B2 TiRu [Pm-3m] was studied in rSCAN, where its volume of the conventional unit cell (2 atoms) equals 28.81 Å³.
Within PET-OMat-S (machine-learned potential), La2IrCuSb4 [P-4m2, no. 115] is found to have a volume of the conventional unit cell of 203.4 Å³, a number of atoms in the cell of 8 and a volume per atom of 25.43 Å³.
Ba3Au2In7 [R-3m] was studied in r²SCAN, where its unit cell volume (hexagonal axes) equals 1020 Å³ and its number of formula units Z equals 3.
Within r²SCAN, La2Ru3Zn14 [R-3m, no. 166] is found to have a unit cell volume (hexagonal axes, Z = 3) of 928.5 Å³ and a volume per atom of 16.29 Å³.
PdSn [Pnma, no. 62] was studied in PET-OMAD-S (machine-learned potential), where its unit-cell volume equals 151.0 Å³, its number of atoms in the cell equals 8 and its volume per atom equals 18.88 Å³.
InAl5As6 [Pm, no. 6] was studied in PET-MAD-S 1.6 (machine-learned potential), where its cell volume (12 atoms) equals 285.1 Å³.
Within GGA-PBE, t-Na3SbS4 is found to have a conventional cell volume of 385.8 Å³, a number of atoms in the cell of 16 and a volume per atom of 24.11 Å³.
Ti9ZnGa2 [P4/mmm, no. 123] was studied in r²SCAN, where its unit cell volume (Z = 1) equals 194.0 Å³.
Within r²SCAN, CaCrCoC2 [I-4m2, no. 119] is found to have a unit cell volume (10 atoms) of 122.7 Å³ and a volume per atom of 12.27 Å³.
Nb12Al2GaSn [Fm-3] was studied in GGA-PBEsol, where its conventional cell volume equals 1102 Å³, its number of formula units Z equals 4 and its volume per atom equals 17.21 Å³.
Within HSE, Zn2CdO3 [Cmc2_1, no. 36] is found to have a unit-cell volume of 317.1 Å³ and a number of formula units Z of 4.
Cu4InSn [F-43m, no. 216] was studied in r²SCAN, where its unit cell volume (Z = 4) equals 359.0 Å³ and its volume per atom equals 14.96 Å³.
Within r²SCAN, Sc2ZrB5 [Cmcm, no. 63] is found to have a unit cell volume (32 atoms) of 349.4 Å³.
Within r²SCAN, Ta3Co4Ge2Si2 [Immm, no. 71] is found to have a unit cell volume of 289.9 Å³, a number of atoms in the cell of 22 and a volume per atom of 13.18 Å³.
Within r2SCAN+rVV10, CaMn2Sb2 [P-3m1, no. 164] is found to have a unit cell volume (Z = 1) of 129.8 Å³ and a volume per atom of 25.97 Å³.
In4(P2S6)3 [P2_1/c, no. 14] was studied in GGA-PBEsol, where its unit-cell volume (Z = 2) equals 1272 Å³.